Simulation summary

Sn2WO7 [P1] / r2SCAN+rVV10 / magnetic moment 0.00 μB per atom
monoclinic LiCdSiO₃(OH) [P2₁] / r2SCAN+D4 / magnetic moment 0.00 μB per atom
orthorhombic Sc₂MnRh₃(100) [Cmmm], 8.7 Å thick film / HSEsol / magnetic moment 0.80 μB per atom
trigonal CoAuCu [P3m1], under biaxial strain of +3% in the (112̄0) plane / WC / magnetic moment 0.58 μB per atom
rhombohedral Ru₅Al₂ [R3̄m] / GGA-PBEsol / magnetic moment 0.23 μB per atom
hexagonal IrNi₅ [P6̄2m], at 4 GPa / HSE06 hybrid DFT / magnetic moment 0.81 μB per atom
tetragonal Zr₂CoPt₃Si₄ [P4̄m2] / r2SCAN meta-GGA / magnetic moment 0.00 μB per atom
tetragonal W₂MnPd₉ [P4/mmm] / HSE06 hybrid DFT / magnetic moment 0.61 μB per atom